DFT results

crystal	symmetry	theory	energy above hull [meV/atom]	cohesive energy [eV/atom]	states at Fermi level [per eV per atom]	unenhanced Sommerfeld coefficient [mJ/(mol K²)]	density [g/cm³]	formation energy with spin-orbit coupling [eV/atom]
AuCo2Pd9	P4/mmm	r²SCAN	19	4.17	0.92	26.2	11.98	-0.019